DFT results

* Ni2TaZr3 in Fmm2: DFT-PBE net magnetic moment 0.00 μB per formula unit
* cattierite (CoS2): DFT-r2SCAN net magnetic moment per formula unit 0.98 μB